First-principles data

formula; symmetry; case; functional; remark; result
gamma-brass Au9In4; -; -1.5% biaxial strain parallel to (001); BEEF-vdW; -; "density of states within about 0.4 eV of the Fermi level 0.266 states/eV per atom; energy relative to the unstrained cell 3.113 meV/atom; mean in-plane stress, positive in tension -1.434 GPa"
ZrSnPtSe3Te3; Cm; (100)-plane biaxial strain: +2.4%, cell clamped out of plane; r²SCAN+D3(BJ); -; "density of states within about 0.4 eV of the Fermi level 0.185 states/eV per atom; energy relative to the unstrained cell 12.30 meV/atom; mean in-plane stress, positive in tension 2.950 GPa"
La4Cu3S4O4; Fmm2; -; SOGGA; -; density of states within about 0.4 eV of the Fermi level 0.426 states/eV per atom
Mo3Ir; Pm-3n; -; optB88-vdW; -; density of states within about 0.4 eV of the Fermi level 1.113 states/eV per atom
ordered SnS0.75Se0.25Te; P3m1; vanadium-for-Sn substitution (site 1 of 4), 1 in every 12 substituted; r²SCAN+D3(BJ)-ATM; -; density of states within about 0.4 eV of the Fermi level 0.307 states/eV per atom
TaNb5P6; Amm2; -1% biaxial strain parallel to (100); LDA; -; "density of states within about 0.4 eV of the Fermi level 0.332 states/eV per atom; energy relative to the unstrained cell 2.866 meV/atom; mean in-plane stress, positive in tension -3.123 GPa"
TaW2MoP4; P3m1; Hf_W center (site 1 of 2), 1 in every 8 substituted; GGA-PBEsol; -; density of states within about 0.4 eV of the Fermi level 0.382 states/eV per atom
RuPt2Ni2Al5; P4mm; Sn substituting for Al (site 2 of 5), 20% Sn; v2-sregTM; -; density of states within about 0.4 eV of the Fermi level 0.398 states/eV per atom
V3Cr5; Im-3m; Vac_V[0] center, cell size N_atoms = 32; GGA-PBEsol; -; density of states within about 0.4 eV of the Fermi level 0.888 states/eV per atom
Zr3Ta2Ge3; P63/mcm; -; r²SCAN; -; density of states within about 0.4 eV of the Fermi level 0.541 states/eV per atom
Zn3Al; I4/mmm; -; r²SCAN; -; density of states within about 0.4 eV of the Fermi level 0.305 states/eV per atom
Li6FeCl8; Fm-3m; Br substituting for Cl (6-fold site), 12.5% Br; GGA-PBEsol; doubtful: the average over energy may be far from the value at the Fermi level itself, and can even change the other way; density of states within about 0.4 eV of the Fermi level 0.280 states/eV per atom
Zr4TiMoN6; Amm2; -; GGA-PBEsol; -; density of states within about 0.4 eV of the Fermi level 0.402 states/eV per atom
Ga3B3N4As2; Amm2; -; rev-vdW-DF2; -; density of states within about 0.4 eV of the Fermi level 0.172 states/eV per atom
CaPtAl4; P21/m; In substituting for Al (4-fold site), 1 in 16; r²SCAN; -; density of states within about 0.4 eV of the Fermi level 0.300 states/eV per atom
Hf2ZrNbN4; Pmm2; V_N[0] center (site 4 of 4), cell size N_atoms = 32; GGA-PBEsol; -; density of states within about 0.4 eV of the Fermi level 0.354 states/eV per atom